{"compound": "GdIr2Ga2", "space_group": "I4/mmm, no. 139", "method": "AM05+U", "net magnetic moment [μB/atom]": 1.44}
{"compound": "AgCuReCl6", "space_group": "P2_1, no. 4", "method": "optB86b-vdW", "net magnetic moment [μB/atom]": 0.00}
{"compound": "Mn6Rh5Pd", "space_group": "Cmmm, no. 65", "method": "DFT (r2SCAN)", "net magnetic moment [μB/atom]": 0.00}
{"compound": "Zr2CoPd", "space_group": "C2/m, no. 12", "method": "DFT (r2SCAN)", "net magnetic moment [μB/atom]": 0.00}